First-principles data

formula & space group & case & functional & result \\
\hline
hexagonal La2O3 & P-3m1 & Ge-N pair (Ge_La–N_O) & HSE06 hybrid DFT & E_bind (E_F = E_v + E_g/2, energy cost of separating the pair) 1.03 eV; E_bind (neutral pair from neutral constituents, energy cost of separating the pair) 2.75 eV \\
Si & - & Ga-Li pair (Ga_Si–Li_i) & HSE06 hybrid DFT & E_bind (Ga_Si′ + Li_i^{•} → (Ga_Si–Li_i)^{×}, energy cost of separating the pair) 0.58 eV \\